We ran r2SCAN meta-GGA on Nb₂Fe₃Al (space group #194) and found that its C11 is 333 GPa, its C12 is 97.3 GPa, its C13 is 78.0 GPa, its C33 is 306 GPa and its C44 is 59.1 GPa.
When C₁₂H₂₄CdN₁₀O₁₀ (space group #2) is calculated with r2SCAN+rVV10, the C24 is -4.1 GPa, the C25 is 2.0 GPa, the C26 is -12.1 GPa, the C34 is -12.8 GPa, the C35 is 5.3 GPa and the C36 is -7.5 GPa.
We ran r2SCAN meta-GGA on Ni₃Cu₂Ga₂ (space group #12) and found that its C46 is 13.6 GPa.
When Ca2PtCuAl4 (space group Amm2) is calculated with r2SCAN meta-GGA, the C11 is 128 GPa, the C12 is 59.3 GPa, the C13 is 23.9 GPa, the C22 is 153 GPa, the C23 is 39.1 GPa and the C33 is 83.0 GPa.
We ran r2SCAN+U on MgCrTi(PO4)3 (space group R3c) and found that its C11 is 258 GPa, its C12 is 115 GPa, its C13 is 84.9 GPa, its C33 is 206 GPa, its C44 is 68.1 GPa and its C14 is -2.2 GPa.
We ran r2SCAN meta-GGA on rock-salt GaN and found that its C11 is 369 GPa, its C12 is 182 GPa and its C44 is 235 GPa.
When Ta₃Mo₅ (space group #166) is calculated with r2SCAN meta-GGA, the C11 is 376 GPa, the C12 is 176 GPa, the C13 is 196 GPa, the C33 is 360 GPa, the C44 is 119 GPa and the C14 is 27.6 GPa.
We ran r2SCAN meta-GGA on Mg₅In₅Sn₂ (space group #12) and found that its C44 is 15.6 GPa, its C55 is 12.0 GPa, its C66 is 11.0 GPa, its C15 is -2.0 GPa, its C25 is 1.3 GPa and its C35 is 0.5 GPa.
We ran r2SCAN meta-GGA on MgAg₂Ga₃ (space group #65) (remark: elastically unstable) and found that its C44 is 29.4 GPa, its C55 is -12.7 GPa and its C66 is 15.2 GPa.
We ran r2SCAN meta-GGA on YRu₄As₁₂ (space group #204) and found that its C11 is 251 GPa, its C12 is 79.6 GPa and its C44 is 70.3 GPa.
When Na₄Fe₂O₅ (space group #14) is calculated with r2SCAN+U, the C11 is 106 GPa, the C12 is 49.1 GPa, the C13 is 46.7 GPa, the C22 is 111 GPa, the C23 is 35.9 GPa and the C33 is 106 GPa.
We ran r2SCAN meta-GGA on spurrite Ca₅Si₂O₈(CO₃) and found that its C46 is -2.0 GPa.
When La₃BeCrS₇ (space group #173) is calculated with r2SCAN and HSE06, the C11 is 108 GPa, the C12 is 35.0 GPa, the C13 is 41.8 GPa, the C33 is 81.8 GPa and the C44 is 34.7 GPa.
When BaPd₂SbP (space group #139) is calculated with r2SCAN meta-GGA, the C11 is 140 GPa, the C12 is 52.7 GPa, the C13 is 47.8 GPa, the C33 is 118 GPa, the C44 is 46.4 GPa and the C66 is 33.0 GPa.
When Hf₆GaBi₂ (space group #189) is calculated with r2SCAN meta-GGA, the C11 is 199 GPa, the C12 is 88.5 GPa, the C13 is 79.7 GPa, the C33 is 151 GPa and the C44 is 63.8 GPa.
We ran r2SCAN meta-GGA on pyrite-type RuS₂ (space group #205) and found that its C11 is 430 GPa, its C12 is 59.4 GPa and its C44 is 105 GPa.